Simulation summary

zinc-blende GaP
functional: PET-OMat-S (machine-learned potential)
directionally averaged lattice thermal conductivity κ$_L$ at room temperature: 94.46 W/m·K
Tr(κ$_L$)/3 at room temperature with zero isotopic mass variance: 103.7 W/m·K
experiment: thermal conductivity 0.8 W/(cm K), or 80 W/(m K)